Computed values

Nb3SBr7 (P3m1) (at 300 K) was studied in r²SCAN+rVV10, where its median phonon group velocity (heat-carrying modes, κ_max direction) equals 1.9 km s⁻¹ and its median phonon lifetime (heat-carrying modes, κ_max direction) equals 19 ps. Within DFT-HSE06, tetragonal calcium metasilicate (CaSiO₃) (I4/mcm) is found to have a formation energy of -2.9 eV atom⁻¹. As measured, CaSiO3 (phase not stated) has a formation enthalpy of -1634.9 kJ/mol (single crystal, 298 K). monoclinic Rb₂Y₂PaTe₆ (C2/m) was studied in r²SCAN+rVV10, where its Pa spin moment magnitude (with SOC) equals 0.96 Bohr magnetons and its net spin moment with SOC equals 0.94 μB per formula unit. orthorhombic In₂Ga₆AsPSb₆ (Imm2) was studied in B3PW91 (remark: doubtful: it includes the strain energy of another functional's geometry), where its enthalpy of mixing ΔH_mix from the Amm2 end members InGa₃PSb₃ and InGa₃AsSb₃ equals 0.404 meV/atom.